DFT results

Cd3Si13P12Cl10 (P31m) / DFT (r2SCAN) / computed smallest valence-to-conduction band separation at the same k-point: 1.50 eV
LiTm₂PS₂ (R3m) / hybrid DFT (HSE06) (remark: 4f levels left out) / computed smallest valence-to-conduction band separation at the same k-point: 2.51 eV
boron trioxide (C2) / hybrid DFT (HSE06) / computed smallest valence-to-conduction band separation at the same k-point: 8.35 eV
LiBi₃O₄Cl₂ (Amm2) / r²SCANh / computed smallest valence-to-conduction band separation at the same k-point: 4.06 eV / calculated density: 7.10 g cm⁻³ / energy relative to competing phases: 6 meV per atom
Mg4ZnO5 (R-3m) / r²SCANh / computed smallest valence-to-conduction band separation at the same k-point: 5.23 eV / calculated density: 4.33 g cm⁻³ / energy relative to competing phases: 20 meV per atom
HoOI (P4/nmm) / hybrid DFT (HSE06) (remark: 4f levels left out) / computed smallest valence-to-conduction band separation at the same k-point: 4.69 eV
potassium beryllium phosphate (Pna2₁) / hybrid DFT (HSE06) / computed smallest valence-to-conduction band separation at the same k-point: 7.32 eV
HgPt₂I₆ (C2/m) / hybrid DFT (HSE06) / computed smallest valence-to-conduction band separation at the same k-point: 2.07 eV
cesium pentafluoroaluminate (P4/mmm) / PBE0 / computed smallest valence-to-conduction band separation at the same k-point: 8.60 eV / calculated density: 3.79 g cm⁻³
Na₂NiS₂ (Cmc2₁) / hybrid DFT (HSE06) / computed smallest valence-to-conduction band separation at the same k-point: 2.92 eV
HP3-silicon disulfide / HSE06+D3 / computed smallest valence-to-conduction band separation at the same k-point: 3.94 eV / calculated density: 2.45 g cm⁻³ / energy relative to competing phases: 8 meV per atom [measured: SiS2 (Ibam): density = 2020 kg/m³, or 2.02 g/cm³ (298 K)]
B3PS6 (R3) / hybrid DFT (HSE06) / computed smallest valence-to-conduction band separation at the same k-point: 2.91 eV
Ag3NbSe4 (P-43m) / hybrid DFT (HSE06) / computed smallest valence-to-conduction band separation at the same k-point: 2.57 eV
Cs3TaSe4 (Pnma) / hybrid DFT (HSE06) / computed smallest valence-to-conduction band separation at the same k-point: 3.31 eV
LuBiS3 (R3c) / hybrid DFT (HSE06) / computed smallest valence-to-conduction band separation at the same k-point: 2.66 eV
KTlPb₂S₃ (P2₁/m) / hybrid DFT (HSE06) / computed smallest valence-to-conduction band separation at the same k-point: 1.73 eV
Li₃NiF₅ (Cm) / r²SCAN+U / computed smallest valence-to-conduction band separation at the same k-point: 5.38 eV
InTiNbO₆ (P4₂nm) / hybrid DFT (HSE06) / computed smallest valence-to-conduction band separation at the same k-point: 3.73 eV / calculated density: 5.63 g cm⁻³ / energy relative to competing phases: 57 meV per atom
NbFe4Al5 (Cmmm) / DFT (r2SCAN) / computed smallest valence-to-conduction band separation at the same k-point: 0.71 eV
LiBa₂ScO₄ (P4/mmm) / hybrid DFT (HSE06) / computed smallest valence-to-conduction band separation at the same k-point: 3.25 eV
KBeH3 (C2/m) / hybrid DFT (HSE06) / computed smallest valence-to-conduction band separation at the same k-point: 5.46 eV / calculated density: 1.24 g cm⁻³ / energy relative to competing phases: -18 meV per atom
bismuth orthoborate (R3m) / r²SCAN+rVV10 / computed smallest valence-to-conduction band separation at the same k-point: 3.98 eV
TlO (R3̄m) / HSE06+D3 / computed smallest valence-to-conduction band separation at the same k-point: 1.13 eV / calculated density: 11.45 g cm⁻³ / energy relative to competing phases: 37 meV per atom
strontium metatantalate (P3̄1m) / hybrid DFT (HSE06) / computed smallest valence-to-conduction band separation at the same k-point: 6.05 eV [measured: SrTa2O6 (orthorhombic, Pnma): band gap = 4.4 eV]